Computed values

## CoAlO3 [R-3]
DFT-LDA results
remark: doubtful: it includes the strain energy of another functional's geometry
formation energy from the elements: -2.30 eV per atom

## Ca4AsNSe [I4mm], (110) surface, ending in half a plane of Ca over Ca2AsNSe, from the bulk band edges
HSE06 hybrid DFT results
E_vac − E_CBM: 0.67 eV

## Ge4SSe2Te [C2/m]
r2SCAN meta-GGA results
minimum optical phonon frequency ω_min at the Γ point (imaginary modes negative): -143.1 cm⁻¹

## Au2BiSb [R-3m]
r2SCAN+rVV10 results
magnitude of C_Q(Sb): 14.6 MHz
highest zero-field quadrupole resonance frequency of the Sb nuclei: 4.37 MHz

## Ti3WCo2 [P4/mmm]
vdW-DF3-opt1 results
DOS within ~0.2 eV of E_F: 0.892 states/eV per atom

## Y3SnSe2 [C2/c], Sn-119 Mossbauer data
r2SCAN+rVV10 results
δ_IS (Sn, rel. to CaSnO3 or SnO2): 1.87 mm/s
nuclear quadrupole splitting of Sn: 0.10 mm/s
V_zz at the Sn nucleus: -1.15 ×10²¹ V/m²
quadrupole asymmetry parameter for tin: 0.48

## Tb7MnBr12 [R-3]
r2SCAN+rVV10 results
effective mass of electrons: 6.40 m0

## PbCu2FeTe4 [I-42m]
r2SCAN meta-GGA results
r2SCAN BTE mean free path Λ_50 at 50% thermal conductivity accumulation at room temperature: 124.9 nm
4ph scattering rate Γ_4ph normalised by the total rate for heat-carrying modes at room temperature (BTE with r2SCAN force constants): 15.9 %

## AlSiTe3 [P-31m]
r2SCAN+rVV10 shifted to the HSE06 gap results
computed blueshift of the absorption onset from the bandgap: 0.40 eV
E_onset (direct absorption, α = 10/μm): 2.42 eV
coefficient of direct absorption for 589 nm light: 1.3 per μm
ideal PCE at 0.5 μm absorber thickness (direct transitions only): 16.9 %

## RbK2AcCl6 [P21/c]
r2SCAN+rVV10 results
actinium 5f band centre (filled states only, valence band top at zero): -0.56 eV
3p-projected electron count per Cl site in the occupied bands: 5.6
chlorine 3p band centre (filled states only, valence band top at zero): -0.64 eV

## Cu3NbSe2S2 [Cmm2]
r2SCAN meta-GGA results
formation energy from the elements: -0.67 eV per atom

## CuGaAl4Se8(103) surface [P-42m], top layer half a layer of CuGa, then 2 Se, from the bulk band edges
r2SCAN meta-GGA results
valence band maximum below the vacuum level: 5.23 eV